Simulation summary

| formula | symmetry | method | result |
|---|---|---|---|
| tetragonal FeCuC₅N₆O | I4mm | r²SCAN | volume of the unit cell 546.9 Å³; number of atoms in the cell 28; volume per atom 19.53 Å³ |
| trigonal Mg₂SeBr₂ | P3̄m1 | r²SCAN+rVV10 | volume of the unit cell 120.3 Å³; number of formula units Z 1; volume per atom 24.07 Å³ |
| orthorhombic Sc₂Co₃PtAg₂ | Fmmm | PET-OMat-S (machine-learned potential) | volume of the unit cell 485.2 Å³; number of atoms in the cell 32 |
| tetragonal V₄Ru₄Rh₅ | I4/m | r²SCAN | volume of the unit cell (26 atoms) 350.7 Å³ |